With PBEsol+DMFT, we obtain for MoN [No. 216] an electronic heat capacity coefficient of 7.762 mJ/(mol K²).
With PBEsol+DMFT, we obtain for the Ta3Mo(010) surface [No. 11] (6.9 Å film) an electronic heat capacity coefficient of 10.692 mJ/(mol K²).